Calculated properties

crystal, space group, functional, magnetic moment [μB/atom]
Li2MnSb, Fm-3m, PBE, 1.1
K2AuAlAs2, Pmma, r²SCAN, 0.0